DFT results

- C₄H₉PO₄S [Pc]: MACE-MPA-0+D3(BJ) (machine-learned potential) volume of the conventional unit cell 427.0 Å³, number of formula units Z 2
- Pb₂SbTaS₆ [C2/m]: SevenNet-l3i5 (machine-learned potential) volume of the conventional unit cell 500.5 Å³, number of formula units Z 2
- MgCdCa8Se10 [P3m1]: PBEsol volume of the conventional unit cell (20 atoms) 600.5 Å³, volume per atom 30.03 Å³
- RbAg₃Se₂ [P-3m1]: HSE06 volume of the conventional unit cell (6 atoms) 201.7 Å³, volume per atom 33.61 Å³
- trigonal Te [P3121]: optB88-vdW volume of the conventional unit cell 105.8 Å³, number of atoms in the cell 3, volume per atom 35.26 Å³
- RuCuAl2 [Cmme]: r2SCAN volume of the conventional unit cell (16 atoms) 210.9 Å³
- CdZnNBr [R3m]: PBE volume of the conventional unit cell (hexagonal axes) 212.9 Å³, number of atoms in the cell 12
- Co₆PdPt₃Ni₆ [Fmm2]: PET-OMat-S (machine-learned potential) volume of the conventional unit cell (Z = 4) 776.9 Å³
- diamond cubic Si [Fd-3m]: PBE volume of the conventional unit cell 164.2 Å³, number of atoms in the cell 8
- Ag₂ZnCoS₃ [Pm]: r2SCAN+rVV10 volume of the conventional unit cell 1351 Å³, number of atoms in the cell 77
- BiNbO₄ [Cc]: r2SCAN volume of the conventional unit cell (Z = 4) 476.4 Å³
- Lu₂SeS [P4/mmm]: HSE06 volume of the conventional unit cell 83.39 Å³, number of formula units Z 1
- CsCu₃O₂ [P-3m1]: PBEsol+D3(BJ) volume of the conventional unit cell 113.5 Å³, number of formula units Z 1
- ZrAu2 [I4/mmm]: PBEsol volume of the conventional unit cell 109.5 Å³, number of atoms in the cell 6
- Ti2Al3 [Fdd2]: PBEsol volume of the conventional unit cell (Z = 8) 633.1 Å³
- Au₃Cl₂Br [I4/mmm]: PET-OMAD-S (machine-learned potential) volume of the conventional unit cell 252.5 Å³, number of atoms in the cell 12
- TiO2 [C2/m]: r2SCANh volume of the conventional unit cell 565.9 Å³, number of atoms in the cell 48
- AgAuF₄ [I4/mcm]: PBE volume of the conventional unit cell (Z = 4) 382.3 Å³
- EuB8O11(OH)4 [P21]: r2SCAN volume of the conventional unit cell 586.9 Å³, number of formula units Z 2, volume per atom 10.48 Å³
- TiAl3-type VPt₃: PET-OMATPES (a learned potential that was trained on r2SCAN), at its own relaxed structure and not DFT's volume of the conventional unit cell 118.1 Å³, number of formula units Z 2
- TaCo2Al5 [I4/mmm]: r2SCAN+rVV10 volume of the conventional unit cell 214.6 Å³, number of formula units Z 2
- VBO₄ [I4₁/amd]: r2SCAN volume of the conventional unit cell (Z = 4) 190.1 Å³
- Ni2UO6 [P312]: r2SCAN volume of the conventional unit cell (9 atoms) 95.67 Å³, volume per atom 10.63 Å³
- CoRhGa₂ [P4/mmm]: r2SCAN volume of the conventional unit cell 51.36 Å³, number of atoms in the cell 4, volume per atom 12.84 Å³